Computed values

HSE06 predicts that FrRb2Ag3As2 (R-3m, No. 166) has a conventional cell volume (hexagonal axes, Z = 3) of 770.2 Å³ and a volume per atom of 32.09 Å³. r2SCAN+rVV10 predicts that Mo2TcO8 (C2/m, No. 12) has a unit-cell volume (22 atoms) of 291.1 Å³.